Simulation summary

Crystal & Symmetry & Case & Method & Result \\
\hline
CaZnIn4 & - & (110) film, about 13 Å thick (on the ordered crystal's own axes), with Mg for the outermost Ca & DFT-HSE06 & electronic DOS in a window of about ±0.2 eV centered on the Fermi energy 0.306 states/eV per atom \\
Au2AsSe & R-3m & - & DFT-PBEsol & electronic DOS in a window of about ±0.2 eV centered on the Fermi energy 0.456 states/eV per atom; average v_F 8.474 10⁵ m/s \\
Ge2HgS2Te & P-3m1 & - & TM & electronic DOS in a window of about ±0.2 eV centered on the Fermi energy 0.148 states/eV per atom \\
PdRb2F5 & P4/mmm & external pressure of 5 GPa & SOGGA & electronic DOS in a window of about ±0.2 eV centered on the Fermi energy 0.062 states/eV per atom \\
BaZrP2 & R-3m & - & DFT-r2SCAN & electronic DOS in a window of about ±0.2 eV centered on the Fermi energy 0.131 states/eV per atom \\
LiYCu2P2 & - & (10-10) film, about 14 Å thick & DFT-HSE06 & electronic DOS in a window of about ±0.2 eV centered on the Fermi energy 0.046 states/eV per atom \\
Ti2AuAs3 & P-4m2 & - & OFR2 & electronic DOS in a window of about ±0.2 eV centered on the Fermi energy 0.516 states/eV per atom \\
Sc2HfCu & P4/mmm & - & r2SCAN+SOC & electronic DOS in a window of about ±0.2 eV centered on the Fermi energy 0.950 states/eV per atom \\
ZnCuPtTi & I-4m2 & - & DFT-HSE06 & electronic DOS in a window of about ±0.2 eV centered on the Fermi energy 0.579 states/eV per atom; average v_F 4.162 10⁵ m/s \\
Al4YSr & F-43m & +1% biaxial strain in (110), no Poisson relaxation & OFR2 & electronic DOS in a window of about ±0.2 eV centered on the Fermi energy 0.573 states/eV per atom; total energy per atom referenced to zero strain 1.800 meV/atom; average in-plane normal stress (+ tensile, − compressive) 1.587 GPa \\
PtMo & Amm2 & - & DFT-PBEsol & electronic DOS in a window of about ±0.2 eV centered on the Fermi energy 0.699 states/eV per atom \\
Pt3Rh & Pm-3m & at 4 GPa & MS0 & electronic DOS in a window of about ±0.2 eV centered on the Fermi energy 1.608 states/eV per atom; average v_F 3.452 10⁵ m/s \\